Computed values

Formula  Symmetry  System  Functional  Remark  Computed band gap [eV]
Mo$_{5}$Ta$_{3}$  P2/m, No. 10  -  DFT (r2SCAN)  -  0.00
GaSr$_{2}$O$_{4}$  I4/mmm, No. 139  in the unit cell of Sr$_{2}$AlO$_{4}$  DFT (LDA)  -  0.00
CuAg$_{2}$Mo$_{2}$  I4mm, No. 107  uniaxially strained by +0.8% along [001]  HISS  -  0.00
K2PbSnAs2  P3m1, No. 156  -  hybrid DFT (HSE06)  -  0.58
Al$_{4}$GaAs$_{4}$Sb  Imm2, No. 44  -1.5% (001) biaxial strain  LC-ωPBE  doubtful: the k-mesh, or the interpolation on it, may be too coarse  7.31
Ag$_{4}$SF  P$\bar{1}$, No. 2  -  hybrid DFT (HSE06)  -  0.46
InNaTe$_{2}$  R$\bar{3}$m, No. 166  -  r2SCAN+D3(BJ)  -  0.30
BiCaF$_{5}$  P2$_{1}$/c, No. 14  -  hybrid DFT (HSE06)  -  6.03